{"compound": "orthorhombic USc2C3", "space_group": "Immm", "method": "r2SCAN meta-GGA", "energy above hull [meV/atom]": 0.0, "cohesive energy [eV/atom]": 6.64, "states at Fermi level [per eV per atom]": 0.10, "unenhanced Sommerfeld coefficient [mJ/(mol K²)]": 1.50, "density [g/cm³]": 7.32, "formation energy with spin-orbit coupling [eV/atom]": -0.620}
{"compound": "orthorhombic Cu2AsTeSe2", "space_group": "Cmc2_1", "method": "r2SCAN meta-GGA", "energy above hull [meV/atom]": 63, "cohesive energy [eV/atom]": 3.09, "states at Fermi level [per eV per atom]": 0.55, "unenhanced Sommerfeld coefficient [mJ/(mol K²)]": 7.74, "density [g/cm³]": 5.61, "formation energy with spin-orbit coupling [eV/atom]": -0.091}
{"compound": "NiAsS", "space_group": "Pmn21", "method": "r2SCAN meta-GGA", "energy above hull [meV/atom]": 0.0, "cohesive energy [eV/atom]": 3.87, "states at Fermi level [per eV per atom]": 0.46, "unenhanced Sommerfeld coefficient [mJ/(mol K²)]": 3.27, "density [g/cm³]": 5.81, "experiment": "NiAsS (gersdorffite): density 5.964 g/cm³ (299 K, X-ray cell volume)"}
{"compound": "Y2Rh3Ge", "space_group": "P63/mmc", "method": "r2SCAN meta-GGA", "energy above hull [meV/atom]": 27, "cohesive energy [eV/atom]": 5.64, "states at Fermi level [per eV per atom]": 0.67, "unenhanced Sommerfeld coefficient [mJ/(mol K²)]": 9.42, "density [g/cm³]": 8.77}
{"compound": "tetragonal La2Ir4GaSi3", "space_group": "P-4m2", "method": "r2SCAN meta-GGA", "energy above hull [meV/atom]": 21, "cohesive energy [eV/atom]": 6.37, "states at Fermi level [per eV per atom]": 0.58, "unenhanced Sommerfeld coefficient [mJ/(mol K²)]": 13.6, "density [g/cm³]": 11.18, "formation energy with spin-orbit coupling [eV/atom]": -1.040}
{"compound": "NiInZrS3", "space_group": "P21/m", "method": "r2SCAN meta-GGA", "energy above hull [meV/atom]": 85, "cohesive energy [eV/atom]": 4.68, "states at Fermi level [per eV per atom]": 0.32, "unenhanced Sommerfeld coefficient [mJ/(mol K²)]": 4.56, "density [g/cm³]": 4.66}
{"compound": "orthorhombic MoRh2Al8", "space_group": "Immm", "method": "r2SCAN meta-GGA", "energy above hull [meV/atom]": 23, "cohesive energy [eV/atom]": 4.73, "states at Fermi level [per eV per atom]": 0.15, "unenhanced Sommerfeld coefficient [mJ/(mol K²)]": 3.8, "density [g/cm³]": 5.20}
{"compound": "tetragonal MoMn2SnN", "space_group": "P4/mmm", "method": "r2SCAN meta-GGA", "energy above hull [meV/atom]": 68, "cohesive energy [eV/atom]": 4.27, "states at Fermi level [per eV per atom]": 0.54, "unenhanced Sommerfeld coefficient [mJ/(mol K²)]": 6.40, "density [g/cm³]": 8.20, "formation energy with spin-orbit coupling [eV/atom]": -0.237}